First-principles data

Compound & Space group & Theory & Average volume per atom [Å³ per atom] \\
\hline
rhombohedral RbBiSeTe & R3m, #160 & HSEsol & 34.2 \\